Crystal, Symmetry, Case, Functional, Excitation energy of the lowest-lying bright excitonic state [eV]
BaNiO3, P63mc, +2% biaxial strain in the (0001) plane, HSE06+BSE, 2.689
trigonal I1 O6 Pt1 Rb1, "P312, no. 149", -, G0W0+BSE, 3.346
rhombohedral F6 Pb1 Pd1, "R-3, no. 148", ε_biax = +1% in the (0001) plane, G0W0+BSE, 4.558